DFT results

vertical InSe/CdPSe3 heterostructure of monolayers; r²SCAN+rVV10 with HSE06 band edges (remark: this method failed a lab check: barrier for holes); valence-band edge of CdPSe3 above that of InSe 0.223 eV